Computed values

ordered Si0.5Ge0.5O2 in Cmmm, #65, neutral Ge-on-Si antisite defect (Ge(Si)), 24-atom cell, chemical potentials of the pure elements by PBEsol+D3 (remark: doubtful: it includes the strain energy of another functional's geometry) → formation enthalpy 3.39 eV
Li2InPb in Fm-3m, +1% biaxial strain in the (001) plane by PET-MAD-S 1.6 (machine-learned potential) → V/N 20.9 A^3/atom